Calculated properties

The point defect N_O in orthorhombic CaZrO3 (site 8d at 0.2 0.56 0.7) was studied in r2SCAN with HSE06 band edges, where its emission FWHM at 300 K for electron capture in charge state 0 equals 0.69 eV.

TiZnAl6 (space group P4/mmm) was studied in r²SCAN, where its CIE 1976 lightness equals 87, its color coordinate a* equals -1, its color parameter b* equals 0.00 and its metric chroma C*ab equals 1.

melt-quenched amorphous Al0.47Y0.26Si0.14B0.13O0.92N0.433 was studied in r2SCAN+rVV10 (remark: a learned potential made the glass), where its mean Born effective charge of aluminum equals 2.73 e, its mean Born effective charge of boron equals 1.93 e, its mean Born effective charge of nitrogen equals -2.33 e, its mean Born effective charge of oxygen equals -2.07 e, its mean Born effective charge of silicon equals 3.07 e and its mean Born effective charge of yttrium equals 3.64 e.

Within r2SCAN+D3(BJ)-ATM, AgInCl3Br (space group P1) is found to have a direction-averaged optical dielectric constant of 2.989 and a directionally averaged long-wavelength refractive index of 1.729.

Within r²SCAN, YInTeO6 (space group P-31c) (at 300 K) is found to have a force from third-order IFCs as % of that from second-order IFCs at classical thermal displacements of 13, a four-phonon percentage of the total scattering rate of heat-carrying phonons of 3 and a coherences' conductivity κC as a percentage of total lattice thermal conductivity of 3.

The (110) face of ordered In0.75Al1.25O3 (space group Ia-3d) (terminated by half a layer of Al over O, from the bulk band edges) was studied in r²SCAN, where its surface EA equals 4.36 eV.

Within r2SCAN+rVV10, AlGaAs2(100) [P-4m2] [zincblende (110)] on an AgInS2(110) [I-42d] substrate is found to have a separation work of 1.63 J/m², a closest approach of atoms across the junction of 2.27 Å and an interface dipole of -0.14 eV.

Within r2SCAN + spin-orbit coupling, electron transport in K2LiVO4 (space group C2/m) (remark: The electrons are so heavy that they may hop rather than move in bands, which the calculation assumes) is found to have a Seebeck coefficient at 600 K and a carrier concentration of 1e+18 cm⁻³ of -832 μV K⁻¹, a Seebeck coefficient at 600 K and a carrier concentration of 1e+19 cm⁻³ of -634 μV K⁻¹, a Seebeck coefficient at 600 K and a carrier concentration of 1e+20 cm⁻³ of -435 μV K⁻¹ and a Seebeck coefficient at 600 K and a carrier concentration of 1e+21 cm⁻³ of -238 μV K⁻¹.

Within derived from first-order quasi-harmonic phonons in HSE06 (with r2SCAN's k-mesh correction), Ca2InTaO6 (space group P2_1/c) is found to have a thermoelastic relaxation strength at 300 K (HSE06) of 11.89 parts per thousand.

TiNb2Ir5 (space group Pbam) was studied in r²SCAN, where its E_form equals -0.68 eV per atom.

Within r2SCAN + spin-orbit coupling, electrons in InSbTe2 (space group R3m) (remark: The undoped crystal's own electrons and holes change the coefficient by 10 μV/K or more up to 10²⁰ per cm³ at 300 K, up to 10²⁰ at 600 K and up to 10²⁰ at 900 K, and the second set's often at heavier doping and lower temperature too. Those values, of which some even have their sign reversed, hang on the overlap, and on giving electrons and holes the same relaxation time. r2SCAN can close a real gap. HSE06 gives these bands no gap) is found to have a Seebeck coefficient at 300 K and a carrier concentration of 1e+18 cm⁻³ of 14 μV K⁻¹, a Seebeck coefficient at 300 K and a carrier concentration of 1e+19 cm⁻³ of 7 μV K⁻¹, a Seebeck coefficient at 300 K and a carrier concentration of 1e+20 cm⁻³ of -44 μV K⁻¹ and a Seebeck coefficient at 300 K and a carrier concentration of 1e+21 cm⁻³ of -42 μV K⁻¹.

Within r2SCAN+rVV10, Rb2BaHgCl6 (space group P2_1/c) is found to have a magnitude of the Ba quadrupole coupling constant of 7.52 MHz and a frequency of the uppermost Ba NQR line of 4.17 MHz.

Within r²SCAN, YPt2 (space group Fd-3m) is found to have a modulus of rigidity of 81 GPa and a Young modulus of 211 GPa.

GdZnSn2 (space group P4/nmm) was studied in r²SCAN, where its ⟨V_Bader⟩(Gd) equals 19.0 Å^3, its ⟨V_Bader⟩(Zn) equals 17.5 Å^3 and its ⟨V_Bader⟩(Sn) equals 28.9 Å^3.

Within r²SCAN, a disordered solid solution of Fe0.375Ga0.625P (space group F-43m) is found to have a cell volume per atom of 19.8 A^3/atom.

MgAs2 (space group P2_1/c) was studied in r2SCAN+rVV10 shifted to the HSE06 gap, where its calculated excess of the optical onset over the energy gap equals 0.14 eV, its photon energy hν at the 10 per micron onset of direct absorption equals 2.48 eV, its linear absorption coefficient (direct transitions, 589 nm) equals 4.5 per μm and its ideal PCE at 0.5 μm absorber thickness (direct transitions only) equals 28.2 %.